{"compound": "CdBeGe2P4", "space_group": "I-4, tetragonal", "method": "HSE06 hybrid DFT", "complexity factor of the holes in HSE06": 1.2, "hole mass in HSE06, in the lightest direction [mₑ]": 0.41, "hole mass in HSE06, in the heaviest direction [mₑ]": 0.45, "least vertical distance from the holes' band to the next, near its edge, in HSE06 [eV]": 0.06, "assured complexity factor of the holes in HSE06": 1.2, "assured density-of-states mass of the holes in HSE06 [mₑ]": 0.49}